With r2SCAN, we obtain for Ac2NHTe in I-4m2 an electron eff. mass (ab plane) of 0.53 m0 and an electron effective mass along c of 0.81 m0. With HSE06, we obtain for monoclinic Np2NCl3 in C2/m, no. 12 a calculated band gap of 1.6 eV. With r2SCAN+U+rVV10, we obtain for the (111) surface of K5MnZrTaO5F6 in P4/nmm a surface formation energy of 0.8 J/m^2. With r2SCAN+rVV10, we obtain for monoclinic Ba2As2Te5 in P21, no. 4 an average net Bader charge per Ba atom of 1.42 e, an average net Bader charge per As atom of 0.07 e and an average net Bader charge per Te atom of -0.60 e. With r2SCAN, we obtain for Sc4ZrAl2 in R-3m a nearest-neighbour Sc–Al distance of 2.83 Å and a nearest-neighbour Sc–Zr distance of 2.99 Å. Calculations on K3CoO4 in I-42m with r2SCAN+U yield an E_f of -1.3 eV/atom. Calculations on monoclinic Cu2ZnSnS2Se2 in C2, no. 5 with SevenNet-l3i5 (machine-learned potential) yield a lowest Γ-point phonon frequency excluding acoustic modes (imaginary reported as negative) of 56.34 cm^-1. Calculations on Sr4Mg3F14 in P-62m with r2SCAN (remark: signs depend on the cell's orientation) yield a linear EO (Pockels) coefficient r11 of -0.53 pm/V. With r2SCAN + SOC, we obtain for holes in the valence band of triclinic YPSe2S2 in P-1, no. 2 a thermopower S with 1e+18 carriers/cm³ at 300 K of 635 uV/K, a thermopower S with 1e+19 carriers/cm³ at 300 K of 437 uV/K, a thermopower S with 1e+20 carriers/cm³ at 300 K of 246 uV/K and a thermopower S with 1e+21 carriers/cm³ at 300 K of 85 uV/K. With PET-OMAD-S (machine-learned potential), we obtain for rhombohedral ordered GeS0.5Te0.5 in R-3m, no. 166 (remark: without LO-TO splitting) a highest Γ-point phonon frequency of 234 cm^-1. With r2SCAN, we obtain for Nb4MoRu in P4/mmm an optical absorption per unit volume of a small spherical particle in water between 400 and 700 nm of 9.6 μm²/μm³ and an optical absorption per unit volume of a small spherical particle in water between 700 and 1350 nm of 3.7 μm²/μm³. Calculations on tetragonal La2Ni2Pt5In in P4/mbm, no. 127 with r2SCAN yield a CIE 1976 lightness of 80, an a* of -1, a CIELAB b* (+ yellow, − blue) of 4 and a C* (CIELAB color) of 4. With r2SCAN+rVV10, we obtain for monoclinic Mg2MnN2 in C2/m, no. 12 an E_f of -0.8 eV/atom. With r2SCAN, we obtain for hexagonal CsAlSi in P-6m2, no. 187 (keeping the RbAlSi lattice) a ⟨dNN⟩ of 2.905 Å and an average distance from the Cs site to its 18 nearest neighbors of 3.956 Å. Calculations on orthorhombic ordered In0.25Al0.25Ga0.5P in Amm2, no. 38 with PET-OMAD-S (machine-learned potential) yield a lowest Γ-point phonon frequency excluding acoustic modes (imaginary reported as negative) of 55.13 cm^-1. With r2SCAN+rVV10, we obtain for monoclinic Na2TcBr6 in P21/c, no. 14 an electron density-of-states effective mass of 4.6 m0, an effective density of states at the conduction band edge at 300 K of 2.5e+20 cm^-3, a splitting between the lowest CB and the next like-spin CB of 0.05 eV, an effective hole mass of 4.4 m0, a hole density-of-states effective mass of 6.4 m0 and a hole effective density of states (Nv) at 300 K of 4e+20 cm^-3.